Formula	Symmetry	Theory	Remark	Result
Rb2Y2PaSe6	C2/m	r²SCAN+rVV10	-	absolute value of the spin moment μ$_{S}$ at the Pa site (SOC included) 0.88 μ_B; spin contribution to the total magnetic moment with SOC 0.93 μB per formula unit
CaZr4Zn5	P4/mmm	GAM	doubtful: it includes the strain energy of another functional's geometry	enthalpy of formation -0.14 eV/atom
N2 Ta1 Ti3	Cmcm	r2SCAN	-	net magnetic moment μ 0.00 μB/atom
ordered CoSn$_{0.5}$Ge$_{0.5}$	P2$_{1}$/c	r2SCAN	-	lightness in the CIE L*a*b* color space 72; a* 3; CIE b* 2; CIELAB chroma 3